Calculations on antifluorite magnesium germanide with PET-OMAD-S (machine-learned potential) yield a unit cell volume of 257.1 Å³ and a number of formula units Z of 4.